Calculated properties

Q: What does revTPSS give for TaPt2 (Cmcm)?
A: The conventional cell volume (12 atoms) is 189.8 Å³.

Task: estimate the r2SCAN result for BiInGa2S6 (C2/c).
Answer: conventional cell volume (40 atoms) 931.2 Å³

Q: What does vdW-DF-C09 give for Ba2ZnO2ClBr (I4mm)?
A: The conventional cell volume is 289.7 Å³ and the number of formula units Z is 2.

Task: estimate the PBE+D3(BJ) result for SnCuO2 (P4mm).
Answer: conventional cell volume 60.20 Å³ and number of atoms in the cell 4

Q: What does LAK give for rocksalt magnesium selenide (Fm-3m)?
A: The conventional cell volume (Z = 4) is 166.0 Å³.

Q: What does PBEsol give for AlB2P2Sb (P3m1)?
A: The conventional cell volume (6 atoms) is 99.52 Å³ and the volume per atom is 16.59 Å³.

Q: What does PBEsol give for NdPd2Pb2 (I4/mmm) (remark: not the ground state)?
A: The conventional cell volume is 241.3 Å³ and the number of atoms in the cell is 10.

Task: estimate the LDA result for CdB2GeO6 (R-3).
Answer: conventional cell volume (hexagonal axes) 282.5 Å³ and number of formula units Z 3

Task: estimate the r2SCAN result for YSeO3F (P21/m).
Answer: conventional cell volume (Z = 2) 200.9 Å³

Q: What does r2SCAN+rVV10 give for mercury(II) sulfide (I4132)?
A: The conventional cell volume is 1321 Å³ and the number of atoms in the cell is 48.

Task: estimate the PBEsol result for Pt2Rh (P-3m1).
Answer: conventional cell volume 43.62 Å³, number of formula units Z 1 and volume per atom 14.54 Å³

Q: What does r2SCAN give for Hf2SnP (P63/mmc)?
A: The conventional cell volume (8 atoms) is 163.8 Å³ and the volume per atom is 20.48 Å³.